| compound | symmetry | functional | result |
|---|---|---|---|
| Sr2CuPBi | P21/m | LDA | unit cell volume 277.3 Å³; number of atoms in the cell 10 |
| HfTe5 | Cmcm | r2SCAN+D3(BJ) | unit cell volume (Z = 4) 803.0 Å³ |
| InMo3N5 | Pmm2 | r2SCAN | unit cell volume (Z = 8) 819.4 Å³ |
| AgAlSiO4 | I-4 | SCAN | unit-cell volume (14 atoms) 188.0 Å³ |